First-principles data

When Cu4Au3Ga (Immm) is calculated with r²SCAN, the states at the Fermi level is 0.24 per eV per atom.

We ran r2SCAN+U on SrMnO(BO3) (Pnma) and found that its elastic constant (C11) is 156 GPa, its elastic constant (C12) is 65.2 GPa, its elastic constant (C13) is 71.3 GPa, its elastic constant (C22) is 213 GPa, its elastic constant (C23) is 86.8 GPa and its elastic constant (C33) is 239 GPa.

We ran HSE06+D3 on alpha-ThSi2-type LaSi2 and found that its formation energy is -0.81 eV per atom. When LaSi2 (I41/amd) is measured, the formation enthalpy is -44.4 kcal/mol (298 K).

We ran GGA-PBEsol on AlInAsBi (Pmm2) (on the lattice of AlInSbBi) and found that its lowest optical phonon at the zone centre (negative if imaginary) is 50.85 cm⁻¹.

We ran EAM (force field) on ZrNi5 intermetallic (Cmmm) (+0.8% strain applied along the [010] axis) and found that its lowest optical phonon at the zone centre (negative if imaginary) is 129.2 cm⁻¹.

We ran r2SCAN+rVV10 shifted to the HSE06 gap on KOsONCl5 (P21/m) and found that its refractive index at long wavelengths is 2.06, its electronic permittivity is 4.26, its refractive index at 589 nm is 2.34, its birefringence at long wavelengths is 0.170, its birefringence at 589 nm is 0.805 and its onset of direct absorption at 1 per μm is 2.04 eV.

When non-crystalline Mo50Nb32Ni18 is calculated with r²SCAN (remark: a learned potential made the glass; some cells are partly ordered; not converged), the thermopower at 300 K is 2.5 μV/K.

We ran r²SCAN on Ag4Zn8Al intermetallic (Pmm2) and found that its unscreened plasma energy of free electrons is 6.70 eV, its least unscreened plasma energy over polarisations is 5.67 eV, its lowest plasmon is 11.33 eV, its plasmonic quality −ε1/ε2 at 633 nm is 0.70, its sunlight absorbed by an opaque piece is 23 % and its daylight through a 10 nm film is 20 %.

When C12H8Br2FeN4 (Pnnm) is calculated with r2SCAN+rVV10, the energy above hull is 290 meV/atom, the cohesive energy is 5.11 eV/atom and the density is 2.06 g/cm³.

When InGaSe3 (R3m) is calculated with HSE, the calculated band gap is 1.19 eV.

When SrPt4Ga2Al intermetallic (R-3m) is calculated with r²SCAN, the colour CIELAB (L*) is 84, the colour CIELAB (a*) is -2, the colour CIELAB (b*) is 9 and the colour CIELAB (C*) is 9.

We ran r2SCAN+D3(BJ) on a sheet of 1T-Ta2CS2 (number of layers: 1) and found that its cleavage energy is 0.50 J/m².